formula	space group	theory	remark	result
T′-phase CuEu2O4	-	r²SCAN shifted to the HSE06 gap	-	calculated energy difference ΔE (absorption onset minus band gap) 0.56 eV; optical absorption edge at 10 μm⁻¹ (direct transitions only) 3.35 eV; optical absorption coefficient for vertical transitions at a wavelength of 589 nm 0.00 per μm; η_max of an ideal 0.5 μm thick solar cell (direct transitions only) 3.2 %
MnSrCsCl6	No. 5	r²SCAN+U+rVV10 shifted to the HSE06 gap	-	calculated energy difference ΔE (absorption onset minus band gap) 0.05 eV; optical absorption edge at 10 μm⁻¹ (direct transitions only) 2.74 eV; optical absorption coefficient for vertical transitions at a wavelength of 589 nm 1.4 per μm; η_max of an ideal 0.5 μm thick solar cell (direct transitions only) 10.4 %
Np2O2BrCl	No. 99	r²SCAN shifted to the HSE06 gap	-	calculated energy difference ΔE (absorption onset minus band gap) 0.39 eV; optical absorption edge at 10 μm⁻¹ (direct transitions only) 3.00 eV; optical absorption coefficient for vertical transitions at a wavelength of 589 nm 0.00 per μm; η_max of an ideal 0.5 μm thick solar cell (direct transitions only) 6.5 %
Bi2NdTl3S6	No. 12	r²SCAN+rVV10 shifted to the HSE06 gap	4f levels left out	calculated energy difference ΔE (absorption onset minus band gap) 0.55 eV; optical absorption edge at 10 μm⁻¹ (direct transitions only) 2.48 eV; optical absorption coefficient for vertical transitions at a wavelength of 589 nm 0.87 per μm; η_max of an ideal 0.5 μm thick solar cell (direct transitions only) 15.0 %
CoGa2GeO6	C2/c	r²SCAN+U shifted to the HSE06 gap	-	calculated energy difference ΔE (absorption onset minus band gap) 1.15 eV; optical absorption edge at 10 μm⁻¹ (direct transitions only) 5.05 eV; optical absorption coefficient for vertical transitions at a wavelength of 589 nm 0.00 per μm; η_max of an ideal 0.5 μm thick solar cell (direct transitions only) 1.0 %
TiCuTlSe3	No. 11	r²SCAN shifted to the HSE06 gap	-	calculated energy difference ΔE (absorption onset minus band gap) 0.20 eV; optical absorption edge at 10 μm⁻¹ (direct transitions only) 1.44 eV; optical absorption coefficient for vertical transitions at a wavelength of 589 nm 23 per μm; η_max of an ideal 0.5 μm thick solar cell (direct transitions only) 24.2 %
Ag3Ca2AsO6	No. 12	r²SCAN shifted to the HSE06 gap	-	calculated energy difference ΔE (absorption onset minus band gap) 0.77 eV; optical absorption edge at 10 μm⁻¹ (direct transitions only) 4.01 eV; optical absorption coefficient for vertical transitions at a wavelength of 589 nm 0.00 per μm; η_max of an ideal 0.5 μm thick solar cell (direct transitions only) 4.2 %
PdCo2CsBr8	No. 148	r²SCAN+U+rVV10 shifted to the HSE06 gap	-	calculated energy difference ΔE (absorption onset minus band gap) 0.17 eV; optical absorption edge at 10 μm⁻¹ (direct transitions only) 1.79 eV; optical absorption coefficient for vertical transitions at a wavelength of 589 nm 16 per μm; η_max of an ideal 0.5 μm thick solar cell (direct transitions only) 25.6 %
HgO2	Pbca	r²SCAN+rVV10 shifted to the HSE06 gap	-	calculated energy difference ΔE (absorption onset minus band gap) 0.44 eV; optical absorption edge at 10 μm⁻¹ (direct transitions only) 2.77 eV; optical absorption coefficient for vertical transitions at a wavelength of 589 nm 0.00 per μm; η_max of an ideal 0.5 μm thick solar cell (direct transitions only) 13.2 %
C12H36I4O6S6Zn	R-3	r²SCAN+rVV10 shifted to the HSE06 gap	-	calculated energy difference ΔE (absorption onset minus band gap) 0.00 eV; optical absorption edge at 10 μm⁻¹ (direct transitions only) 2.49 eV; optical absorption coefficient for vertical transitions at a wavelength of 589 nm 0.00 per μm
Co2LiO4	No. 10	r²SCAN+U shifted to the HSE06 gap	-	calculated energy difference ΔE (absorption onset minus band gap) 0.11 eV; optical absorption edge at 10 μm⁻¹ (direct transitions only) 3.05 eV; optical absorption coefficient for vertical transitions at a wavelength of 589 nm 0.00 per μm; η_max of an ideal 0.5 μm thick solar cell (direct transitions only) 11.6 %
CeTeI	Pmmn	r²SCAN+rVV10 shifted to the HSE06 gap	-	calculated energy difference ΔE (absorption onset minus band gap) 0.60 eV; optical absorption edge at 10 μm⁻¹ (direct transitions only) 3.83 eV; optical absorption coefficient for vertical transitions at a wavelength of 589 nm 0.00 per μm; η_max of an ideal 0.5 μm thick solar cell (direct transitions only) 4.1 %
Y2Zr2O5Se2	I4/mmm	r²SCAN shifted to the HSE06 gap	-	calculated energy difference ΔE (absorption onset minus band gap) 0.62 eV; optical absorption edge at 10 μm⁻¹ (direct transitions only) 4.31 eV; optical absorption coefficient for vertical transitions at a wavelength of 589 nm 0.00 per μm; η_max of an ideal 0.5 μm thick solar cell (direct transitions only) 5.2 %
IrSeBr	No. 156	r²SCAN shifted to the HSE06 gap+SOC	-	calculated energy difference ΔE (absorption onset minus band gap) 0.05 eV; optical absorption edge at 10 μm⁻¹ (direct transitions only) 2.24 eV; optical absorption coefficient for vertical transitions at a wavelength of 589 nm 4.8 per μm; η_max of an ideal 0.5 μm thick solar cell (direct transitions only) 23.1 %
Cs3YPu2Se6	C2/m	r²SCAN+rVV10 shifted to the HSE06 gap	-	calculated energy difference ΔE (absorption onset minus band gap) 0.21 eV; optical absorption edge at 10 μm⁻¹ (direct transitions only) 3.57 eV; optical absorption coefficient for vertical transitions at a wavelength of 589 nm 0.00 per μm; η_max of an ideal 0.5 μm thick solar cell (direct transitions only) 9.7 %
Al2Ag2Se3S	No. 5	r²SCAN shifted to the HSE06 gap	-	calculated energy difference ΔE (absorption onset minus band gap) 0.18 eV; optical absorption edge at 10 μm⁻¹ (direct transitions only) 3.95 eV; optical absorption coefficient for vertical transitions at a wavelength of 589 nm 0.00 per μm; η_max of an ideal 0.5 μm thick solar cell (direct transitions only) 9.3 %